Computed values

crystal; symmetry; theory; density of electronic states at ε_F [per eV per atom]
ScAl₃Ge₃; R3̄; r2SCAN; 0.16
Pd₅Te; C2/m; r2SCAN; 0.52
HfZr2Ni3PdAs4; Pm; r2SCAN; 0.15
Hg₂GaBr; P2₁/m; r2SCAN+rVV10; 0.13
Ho₂Al₃Si₂; C2/m; r2SCAN; 0.27
Pd₈Ga₂As; C2/m; r2SCAN; 0.32
ScRh₂Sn; P4/mmm; r2SCAN; 0.43
Sc₆Sn₂B; Fm3̄m; r2SCAN; 0.61
V₄GeAsN₂; P6̄m2; r2SCAN; 0.60
BaCa₂LaCo; P4/mmm; r2SCAN; 0.55
BaAuZn₂; Cmcm; r2SCAN; 0.51
MgNi₂P₂; I4/mmm; r2SCAN; 0.41
MgScTa2N4; P2/m; r2SCAN; 0.31
Fe₂Rh₅Pt₅; C2/m; r2SCAN; 0.88
RbRhNpS₃; P2₁/m; r2SCAN+rVV10; 0.43
Ta₆C₅; C2/m; r2SCAN; 0.30